FeNa2F5 (C2/c) was studied in HSE06, where its formation energy equals -2.81 eV per atom. Within r²SCAN, Pt2MnSc (P4/mmm) is found to have a formation energy of -1.05 eV per atom. NbCrCo2 (Fm-3m) was studied in r²SCAN, where its formation energy equals -0.04 eV per atom. CsCuF3 (I4/mcm) was studied in r²SCAN, where its formation energy equals -2.35 eV per atom. Within LDA, Nb2Ta2C3 (R-3m) (2 + 2 superlattice) (remark: doubtful: it includes the strain energy of another functional's geometry) is found to have a formation energy of -0.69 eV per atom. VCu3S2Te2 (Cmm2) was studied in MS-PBEl (remark: doubtful: it includes the strain energy of another functional's geometry), where its formation energy equals -0.39 eV per atom. Within r²SCAN, AgYOSe (P4/nmm) is found to have a formation energy of -2.16 eV per atom. Within r²SCAN, Cu3AsO6 (P-1) is found to have a formation energy of -0.86 eV per atom. Within PET-OMat-S (machine-learned potential), Pd2Sc2Ge3 (Cmcm) is found to have a formation energy of -0.73 eV per atom. SnP4O12 (C2/c) was studied in r²SCAN, where its formation energy equals -2.16 eV per atom. Within HSE06, Ga4Zn3PtSr2 (P-4m2) is found to have a formation energy of -0.47 eV per atom. Within r²SCAN, AgCuZnSiTe4 (I-4) is found to have a formation energy of -0.21 eV per atom. Within r²SCAN, NiCa2N2 (I4/mmm) is found to have a formation energy of -0.85 eV per atom. Zr2US6 (P-31m) was studied in r2SCAN+rVV10, where its formation energy equals -1.75 eV per atom. ZnTiH6 (R-3m) was studied in LDA (remark: doubtful: it includes the strain energy of another functional's geometry), where its formation energy equals 0.08 eV per atom. Al2CaGe2 (P-3m1) was studied in r²SCAN, where its formation energy equals -0.48 eV per atom.